At the r2SCAN level, triclinic Ge3O16Ti3Zn4 [No. 1] shows a unit cell volume of 273.5 Å³ and a number of formula units Z of 1.

At the r2SCAN level, cubic PtSnZn [No. 216] shows a unit-cell volume (Z = 4) of 234.2 Å³.